Calculated properties

Calculations on Li₃B₇O₁₂ (P1̄, #2) with r²SCAN yield a K/G of 1.67, a longitudinal sound velocity of 7.08 km s⁻¹, a transverse sound velocity of 4.08 km s⁻¹, a mean sound speed of 4.53 km s⁻¹, a T_Debye of 640 K and a minimum lattice contribution to the thermal conductivity of 1.9 W/mK.

With r²SCAN, we obtain for Mg₂MoO₄(SeO₃) (P2₁, #4) a Mo 4d orbital occupancy per atom of 3.4, a barycentre of the filled part of the Mo 4d band referenced to the valence band edge Ev of -3.79 eV, a Se 4p orbital occupancy per atom of 2.1, a barycentre of the filled part of the Se 4p band referenced to the valence band edge Ev of -4.60 eV, an O 2p orbital occupancy per atom of 5.0 and a barycentre of the filled part of the O 2p band referenced to the valence band edge Ev of -2.26 eV.

With r²SCAN, we obtain for Ti₃V₃N (Fd3̄m, #227) a reflectivity (450 nm) of 58 %, a reflectivity (550 nm) of 60 %, a reflectivity (633 nm) of 60 % and a reflectivity (650 nm) of 59 %.

Calculations on FeNbMo₂Se₈ (Pmm2, #25) with r2SCAN+rVV10 yield an average volume per atom of 21 Å3/atom.

Calculations on Ti₃ZnN₂ (P6₃/mmc, #194) with r²SCAN yield a lattice parameter a of 3.024 Å, a lattice parameter c of 17.97 Å, a D_calc of 5.530 g/cm^3 and an average distance from each atom to its closest neighbor of 2.182 Å.

Calculations on Mn2HfS4 (P4122) with HSE yield a theoretical minimum vertical gap between the valence and conduction bands of 1.70 eV and a theoretical band gap in the presence of spin-orbit coupling of 1.39 eV.

Calculations on monolayer GaS stacked on monolayer GeH with HSE06 with r2SCAN's spin-orbit shift yield a theoretical bandgap of GeH of 1.95 eV and a theoretical bandgap of GaS of 3.30 eV.

With r²SCAN, we obtain for half-Heusler MgAuSn (F-43m) (remark: without LO-TO splitting) a maximum zone-center phonon frequency (no LO-TO splitting) of 208 1/cm.

With PET-MAD-S 1.6 (machine-learned potential), we obtain for MgCdZnS3 (Imm2) an average volume per atom of 22 Å3/atom.

With r2SCAN+rVV10, we obtain for RbTl₃In₂Br₆ (C2/m, #12) an electron effective mass for density of states calculations of 0.56 m_e, an effective density of states in the conduction band at 300 K of 1.1e+19 cm^-3, an energy offset of the second conduction band from the first of 0.68 eV, an effective mass (holes) of 0.63 m_e, a hole density-of-states effective mass of 1.1 m_e and a hole effective density of states (Nv) at 300 K of 3e+19 cm^-3.

Calculations on NaAg₂SnF₈ (P2/m, #10) with r2SCAN+rVV10 yield a me* along b of 34 m_e.

Calculations on K₂RaSnTe₄ (I4̄2m, #121) with r2SCAN+rVV10 yield a modulus of rigidity of 6.2 GPa, a tensile modulus of 16.8 GPa, a Poisson's coefficient ν of 0.36, a D_calc of 5.13 g/cm^3, a B of 20.3 GPa and a Ranganathan–Ostoja-Starzewski anisotropy index of 3.9.

Calculations on ordered TiGe₁.₅Si₀.₅ (Pmma, #51) with r²SCAN yield a D_calc of 6.05 g/cm^3, an E_compound − E_competing phases of 53 meV per atom, an E_coh per atom of 4.70 eV atom⁻¹ and an electronic density of states at the Fermi level N(EF) of 0.25 per eV per atom.

Calculations on Ba (Im-3m) with r²SCAN yield a root-mean-square displacement of Ba along one axis at 298 K of 0.184 Å.

Calculations on Sr₂Mn₃O₈ (C2/m, #12) with r2SCAN+U yield a magnetization M of 0.0 μB per atom.

With r²SCAN, we obtain for HfSnO₄ (P2₁2₁2, #18) a modulus of rigidity of 82 GPa and a tensile modulus of 214 GPa.